{"compound": "PtSc6Br10", "space_group": "P-1", "method": "an independent-particle absorption spectrum (r2SCAN+rVV10, shifted to HSE06's gap)", "589 nm birefringence": 0.567, "n(589 nm)": 2.43, "calculated energy of the absorption threshold above the fundamental gap [eV]": 0.14}
{"compound": "Li2MgGeS4", "space_group": "I-4", "system": "gap: own, wavelength: 589, thickness: 500", "method": "r2SCAN meta-GGA", "589 nm birefringence": 0.026, "Abbe number Vd": 15.6}
{"compound": "LiCaVO4", "space_group": "I212121", "system": "gap: own, wavelength: 589, thickness: 500", "method": "r2SCAN+U", "589 nm birefringence": 0.097, "Abbe number Vd": 17.6}
{"compound": "beta-SbO2", "space_group": "C2/c", "method": "an independent-particle absorption spectrum (r2SCAN, shifted to HSE06's gap)", "589 nm birefringence": 0.138, "n(589 nm)": 2.20, "calculated energy of the absorption threshold above the fundamental gap [eV]": 0.49, "measured": "SbO2 (phase not stated): refractive index 2 (at 589 nm, 298 K)"}
{"compound": "BaAsS3", "space_group": "P21/c", "method": "an independent-particle absorption spectrum (r2SCAN, shifted to HSE06's gap)", "589 nm birefringence": 0.052, "n(589 nm)": 2.38, "calculated energy of the absorption threshold above the fundamental gap [eV]": 0.09}
{"compound": "NaBaCuO3", "space_group": "P2/m", "method": "an independent-particle absorption spectrum (r2SCAN+rVV10, shifted to HSE06's gap)", "589 nm birefringence": 0.706, "n(589 nm)": 2.23, "calculated energy of the absorption threshold above the fundamental gap [eV]": 0.07}
{"compound": "Ca3MgTiN4", "space_group": "P-1", "method": "an independent-particle absorption spectrum (r2SCAN, shifted to HSE06's gap)", "589 nm birefringence": 0.092, "n(589 nm)": 2.50, "calculated energy of the absorption threshold above the fundamental gap [eV]": 0.31}
{"compound": "RbMoAsO6", "space_group": "Ima2", "method": "an independent-particle absorption spectrum (r2SCAN, shifted to HSE06's gap)", "589 nm birefringence": 0.099, "n(589 nm)": 2.23, "calculated energy of the absorption threshold above the fundamental gap [eV]": 0.02}